First-principles data

At the r²SCAN+DMFT at 600 K with a fixed double counting level, ScCo<sub>3</sub>B<sub>2</sub> (P6/mmm, #191) (double counting: fixed, kelvin: 600) shows a magnetic-ion share of the DMFT DOS at the gap edge where that share is smaller (0 if gapless or if a wide band sets the gap) of 0.00 %.
At the HSE06 hybrid DFT level, a neutral Pt-on-Cu antisite (next to 8 Cu, 1 Ni and 3 Pt) in PtNiCu6 (C2/m) (32-atom cell) shows a density of states within about 0.4 eV of the Fermi energy of 0.284 states/eV per atom.
According to r2SCAN meta-GGA, Na<sub>4</sub>ScSbO<sub>6</sub> (C2, #5) has a hole effective mass at 5 degrees from the crystallographic a direction of 4.5 m₀, a m<sub>h</sub>* (5° from c*) of 7.1 m₀ and a hole effective mass along b of 11 m₀.
At the HSE06 hybrid DFT level, the (010) surface of Sr2Ag2In (C2/c) (9.1 Å film) shows a WF of 2.9 eV.
At the r2SCAN meta-GGA level, WRu<sub>5</sub>Si<sub>4</sub> (P4/mmm, #123) shows a density of states at the Fermi level with spin-orbit coupling of 0.25 per eV per atom and a cohesive energy with SOC of 6.21 eV per atom.
At the r2SCAN meta-GGA level, Ca<sub>2</sub>Pd<sub>3</sub>AgAs<sub>4</sub> (P-4m2, #115) shows a bulk modulus B of 94 GPa.
According to r2SCAN meta-GGA, LaNi2Ga (Pmmn) has a modulus of rigidity (G) of 21.7 GPa, a Young's modulus of elasticity of 60.1 GPa, a transverse contraction ratio of 0.38, a crystal density of 7.44 g/cm^3, a bulk modulus B of 86.6 GPa and a universal anisotropy index A^U of 6.7.
At the r2SCAN meta-GGA level, Na2PdCl6 (P21/c) shows a V/N of 23 Å^3/atom.